{"formula": "NiAg2Mn2O6", "sg": "R3", "case": "under 6 GPa pressure", "xc": "PBEsol+DMFT", "largest local d moment surviving at long times in the paramagnet [μ_B]": 2.935, "maximum short-time (τ = 0) d-shell moment [μ_B]": 3.119}
{"formula": "ZrMoSi2C4", "sg": "P3m1", "case": "P3m1 order with 20% unlike pairs", "xc": "PBEsol+DMFT", "largest local d moment surviving at long times in the paramagnet [μ_B]": 0.111, "maximum short-time (τ = 0) d-shell moment [μ_B]": 1.732, "m*/m_band": 1.057}
{"formula": "MoF5", "sg": "C2/c", "xc": "PBEsol+DMFT", "largest local d moment surviving at long times in the paramagnet [μ_B]": 0.910, "maximum short-time (τ = 0) d-shell moment [μ_B]": 1.505}
{"formula": "Ru2B3", "sg": "P63/mmc", "case": "at 15 GPa", "xc": "PBEsol+DMFT", "largest local d moment surviving at long times in the paramagnet [μ_B]": 0.041, "maximum short-time (τ = 0) d-shell moment [μ_B]": 1.504, "m*/m_band": 1.104}
{"formula": "L12 Ni3Fe", "sg": "Pm-3m", "case": "Re on the Fe site, 1 out of 8", "xc": "PBEsol+DMFT", "largest local d moment surviving at long times in the paramagnet [μ_B]": 2.627, "maximum short-time (τ = 0) d-shell moment [μ_B]": 2.822}
{"formula": "V4WC4", "sg": "I4/m", "xc": "PBEsol+DMFT", "largest local d moment surviving at long times in the paramagnet [μ_B]": 0.068, "maximum short-time (τ = 0) d-shell moment [μ_B]": 1.737, "m*/m_band": 1.144}
{"formula": "VFeIrPt", "sg": "Pmmm", "xc": "PBEsol+DMFT", "largest local d moment surviving at long times in the paramagnet [μ_B]": 0.893, "maximum short-time (τ = 0) d-shell moment [μ_B]": 2.035, "m*/m_band": 1.747}
{"formula": "V2FePt5", "sg": "Cmmm", "xc": "PBEsol+DMFT", "largest local d moment surviving at long times in the paramagnet [μ_B]": 2.315, "maximum short-time (τ = 0) d-shell moment [μ_B]": 2.617}
{"formula": "CrAs2Se6", "sg": "R3", "xc": "PBEsol+DMFT", "largest local d moment surviving at long times in the paramagnet [μ_B]": 2.911, "maximum short-time (τ = 0) d-shell moment [μ_B]": 3.208}
{"formula": "Ta2CrMn2Co", "sg": "C2/m", "xc": "PBEsol+DMFT", "largest local d moment surviving at long times in the paramagnet [μ_B]": 0.353, "maximum short-time (τ = 0) d-shell moment [μ_B]": 1.999, "m*/m_band": 1.327}
{"formula": "TiWPtAl3", "sg": "Amm2", "xc": "PBEsol+DMFT", "largest local d moment surviving at long times in the paramagnet [μ_B]": 0.090, "maximum short-time (τ = 0) d-shell moment [μ_B]": 1.603, "m*/m_band": 1.077}
{"formula": "Pd4Ni", "sg": "I4/m", "xc": "PBEsol+DMFT", "largest local d moment surviving at long times in the paramagnet [μ_B]": 0.789, "maximum short-time (τ = 0) d-shell moment [μ_B]": 1.056}
{"formula": "CoAu5", "sg": "P4/mmm", "case": "-0.75% equibiaxial strain in (001)", "xc": "PBEsol+DMFT", "largest local d moment surviving at long times in the paramagnet [μ_B]": 1.740, "maximum short-time (τ = 0) d-shell moment [μ_B]": 1.910}